DFT results

Calculations on the (10-10) surface of Y5Pt3 (P63/mcm) (ending in YPt over Y) with DFT-r2SCAN yield an electron work function of 3.13 eV.

With DFT-r2SCAN, we obtain for the (001) surface of Hf5Si4 (P41212) (ending in half a plane of Hf over Hf and Si) an electron work function of 3.74 eV.

Calculations on a (011) slab of Sc5Se3 (Pnma, #62) with DFT-r2SCAN yield an electron work function of 3.32 eV.

Calculations on a (110) slab of AlFe2W (P4/mmm, #123) (t_film = 8.1 Å) with DFT-r2SCAN yield an electron work function of 4.83 eV.

With DFT-r2SCAN, we obtain for a (110) slab of BiSn2Sr2 (Cmmm, #65) (t_film = 4.4 Å) an electron work function of 3.37 eV.

With DFT-r2SCAN, we obtain for a (110) slab of InRh2La2 (P4/mbm, #127) (La-terminated, with 2 In beneath) an electron work function of 2.85 eV.

With DFT-PBEsol, we obtain for a (110) slab of ZnTaTi2 (P4/mmm, #123) (t_film = 4.5 Å) an electron work function of 4.29 eV.

With r²SCAN+rVV10, we obtain for a (0001) slab of GaGeSb (P-3m1, #164) (Ga-terminated, with Sb beneath) an electron work function of 4.49 eV.

Calculations on a (110) slab of Zn2Ca3Ge4 (C2/m, #12) (t_film = 11.7 Å) with r²SCAN+SOC yield an electron work function of 3.24 eV.

With DFT-r2SCAN, we obtain for a (001) slab of Cu2LaGe2 (I4/mmm, #139) (terminated by half a plane of La, with Ge beneath) an electron work function of 2.58 eV.

Calculations on a (100) slab of Ni3CoSi4 (P2_1/m, #11) (terminated by half a plane of Si, with Si and CoNi beneath) with DFT-r2SCAN yield an electron work function of 4.70 eV.

With r²SCAN+rVV10, we obtain for a (131) slab of MoW5 (Cmmm, #65) an electron work function of 4.90 eV.

Calculations on the (110) surface of SnPtGe (F-43m) (4.4 Å film) with r²SCAN+SOC yield an electron work function of 4.55 eV.

Calculations on a (10-10) slab of Sn6Mn6Dy (P6/mmm, #191) (DyMn2Sn2-terminated, with 2 Sn beneath) with DFT-r2SCAN yield an electron work function of 3.88 eV.

With DFT (LDA), we obtain for a nanosheet of VP2S6 (R3, #146) (N = 2 layers) an electron work function of 5.90 eV.

With DFT-r2SCAN, we obtain for a (211) slab of PtFe7 (Im-3m, #229) (Fe3Pt-terminated, with 4 Fe beneath) an electron work function of 4.25 eV.

Calculations on a (11-20) slab of GaZnAg (P3m1, #156) (t_film = 4.4 Å) with DFT-HSE06 yield an electron work function of 4.28 eV.

Calculations on a (0001) slab of Bi3CuZr5 (P6_3/mcm, #193) (Zr2Cu-terminated, with Zr3Bi3 beneath) with DFT-r2SCAN yield an electron work function of 3.17 eV.

Calculations on a (001) slab of Pd2Ti (I4/mmm, #139) (t_film = 4.3 Å) with BEEF-vdW yield an electron work function of 5.02 eV.

Calculations on the (100) surface of Pd5Cu2Sb (I4/mmm) (4.0 Å film) with DFT-PBEsol yield an electron work function of 4.88 eV.

With DFT-r2SCAN, we obtain for a (10-10) slab of LuMg2 Laves phase (t_film = 10.2 Å) an electron work function of 3.52 eV.

Calculations on a (100) slab of Ni2Co2Ru (C2/m, #12) (t_film = 10.8 Å) with DFT-r2SCAN yield an electron work function of 4.74 eV.

With DFT-r2SCAN, we obtain for the (01-12) surface of W4Tc (R-3m) an electron work function of 4.16 eV.

Calculations on the (10-10) surface of Pt3B2 (R-3c) (5.1 Å film) with r²SCAN+SOC yield an electron work function of 4.94 eV.

With DFT-r2SCAN, we obtain for a (010) slab of AgBaF6 (C2/m, #12) (t_film = 11.5 Å) an electron work function of 7.94 eV.

With DFT-r2SCAN, we obtain for a (10-1) slab of VAs2 (C2/m, #12) (As-terminated, with As and V beneath) an electron work function of 5.09 eV.

Calculations on a (110) slab of In2AuPd (P4/mmm, #123) (t_film = 4.7 Å) with DFT (LDA) (remark: doubtful: the k-mesh, or the interpolation on it, may be too coarse) yield an electron work function of 4.64 eV.

With DFT-r2SCAN, we obtain for a (021) slab of Zr2HfN (Cmc2_1, #36) (Zr-terminated, with Zr and Zr beneath) an electron work function of 3.22 eV.

Calculations on the (11-20) surface of BaSc2S3 (P-3m1) (5.7 Å film) with vdW-DF3-opt2 yield an electron work function of 2.75 eV.

In the lab, Zr (P63/mmc) shows a work function of 4 eV (approximate mid-value of reported values). Calculations on a (01-15) slab of Zr (R-3m, #166) with r²SCAN+D4 yield an electron work function of 4.05 eV.

Calculations on a (10-12) slab of Ti2GeN (P6_3/mmc, #194) with DFT-r2SCAN yield an electron work function of 3.59 eV.

Calculations on the (001) surface of BiGe4Te5 (Immm) (ending in half a plane of BiTe over Ge) with r²SCAN+rVV10 yield an electron work function of 4.01 eV.